{"formula": "Tl₂CdSnTe₃Se", "sg": "No. 8", "xc": "PET-MAD-S 1.6 (machine-learned potential)", "unit cell volume (Z = 2) [Å³]": 497.8}
{"formula": "CaAl2Si2O8", "sg": "P-3", "xc": "MS0", "cell volume V [Å³]": 168.0, "number of formula units Z": 1, "volume per atom [Å³]": 12.92}
{"formula": "Tb2Ag2Zn15", "sg": "R-3m", "xc": "r2SCAN", "volume of the unit cell (hexagonal axes, Z = 3) [Å³]": 902.9}
{"formula": "HfTiCoIr", "sg": "No. 216", "xc": "r2SCAN", "unit cell volume (Z = 4) [Å³]": 249.4}
{"formula": "Rb2LiY4CuTa8O28", "sg": "C2", "xc": "HSE06", "unit cell volume [Å³]": 1237, "number of atoms in the cell": 88}
{"formula": "Bi₂Mg₄O₉", "sg": "No. 165", "xc": "PBEsol", "unit cell volume [Å³]": 346.2, "number of atoms in the cell": 30}
{"formula": "GaAl2As3", "sg": "P3m1", "xc": "PBE", "unit cell volume (Z = 1) [Å³]": 141.7}
{"formula": "PbCu₄Co₆Mn₂O₁₆", "sg": "No. 12", "xc": "r²SCAN+U", "conventional cell volume [Å³]": 646.7, "number of formula units Z": 2}
{"formula": "In₅As₃S₃", "sg": "No. 25", "xc": "SevenNet-l3i5 (machine-learned potential)", "unit-cell volume [Å³]": 327.8, "number of atoms in the cell": 11}
{"formula": "rutile manganese(II) fluoride", "xc": "PBE", "unit-cell volume [Å³]": 80.87, "number of atoms in the cell": 6, "volume per atom [Å³]": 13.48}
{"formula": "Ag₃Bi", "sg": "No. 25", "xc": "LDA", "cell volume (4 atoms) [Å³]": 77.74}
{"formula": "BePb₃S₃Se", "sg": "No. 160", "xc": "PET-OMAD-S (machine-learned potential)", "unit-cell volume (hexagonal axes) [Å³]": 658.7, "number of formula units Z": 3}
{"formula": "KBa2V3O10", "sg": "P4/mmm", "xc": "PBE+U", "unit-cell volume (16 atoms) [Å³]": 224.5}
{"formula": "V₂Al₃", "sg": "No. 213", "xc": "PET-OMat-S (machine-learned potential)", "unit-cell volume [Å³]": 298.1, "number of formula units Z": 4}
{"formula": "AlB2-type yttrium diboride", "xc": "PBE+rVV10L", "unit cell volume (3 atoms) [Å³]": 36.05}
{"formula": "MgHfN₂", "sg": "No. 156", "xc": "B3PW91", "cell volume (Z = 1) [Å³]": 49.41, "volume per atom [Å³]": 12.35}